Simulation summary

r2SCAN meta-GGA run on Rb4TeBr2 [R-3m] finished: total spin moment = 0.00 μB per formula unit
DFT (PBEsol) run on Co₆Sn₅Al [#65] (remark: another spin order may be lower) finished: net magnetic moment = 3.96 μB/formula unit
HSE06 hybrid DFT run on CoPtCu₃ [#8] (remark: another spin order may be lower) finished: total magnetic moment per formula unit = 2.13 μB
HSE06+D3 run on Pb₅S₂Br₆ [#12] finished: magnetic moment per formula unit = 0.00 μB
r2SCAN+rVV10 run on Sc₅Bi₄Se [#166] finished: total magnetic moment per formula unit = 0.00 μB
TPSS run on HfVO₄ [#109] finished: total spin moment = 1.00 μB/formula unit
r2SCAN meta-GGA run on TaW2N5 [C2/m] finished: total magnetic moment = 0.00 μB/formula unit
optB86b-vdW run on Ba₃Ir [#63] finished: total spin moment = 0.00 μB/formula unit
HSE06 hybrid DFT run on ErGa [Cmcm] finished: total magnetic moment per formula unit = 3.28 μB
r2SCAN meta-GGA run on Co₂CuAl [#15] (remark: another spin order may be lower) finished: net magnetic moment = 3.07 μB per formula unit
r2SCAN meta-GGA run on FePt5Cu4 [P4/mmm] finished: total spin moment = 0.00 μB per formula unit
HSE06 hybrid DFT run on Ca₃Lu₂Ta₂Mo₃O₂₀ [#15] finished: total spin moment per formula unit = 0.00 μB